Computed values

Bi1 F1 Na2 Sr1 [#123] by HSE06 → computed smallest direct gap 1.045 eV
spinel titanium disulfide, -2.4% uniaxial strain along [001] by ωB97X → computed smallest direct gap 4.183 eV